Calculated properties

DFT (r2SCAN) predicts that SrWON2 (Pmc21) (remark: has imaginary modes) has a maximum imaginary frequency in the phonon spectrum (given as negative) of -242 cm⁻¹, an ω$_{max}$ of 1056 cm⁻¹ and an ω$_{LO}$,max at Γ of 1056 cm⁻¹. r2SCAN+rVV10 predicts that In$_{3}$SbS$_{6}$ (P2$_{1}$/m) (remark: has imaginary modes) has a maximum imaginary frequency in the phonon spectrum (given as negative) of -31 cm⁻¹, an ω$_{max}$ of 360 cm⁻¹ and an ω$_{LO}$,max at Γ of 360 cm⁻¹.